We ran GGA-PBEsol on PdCuAsO in No. 129 and found that its volume of the conventional unit cell (Z = 2) is 129.7 Å³ and its volume per atom is 16.21 Å³.